| crystal | space group | system | method | surface ionization energy [eV] |
|---|---|---|---|---|
| Zn3BeO4 | Pmn21 | (110) surface, ending in BeO over ZnO, from the bulk band edges | DFT-HSE06 | 7.41 |
| ZrSe2S | P21/m | (001) surface, ending in 2 Se over Zr, from the bulk band edges | DFT-HSE06 | 6.16 |